DFT results

crystal, space group, system, method, calculated bandgap energy [eV]
La3Ir0.25Nb0.75O7, Cmcm, random alloy, HSE06, 1.83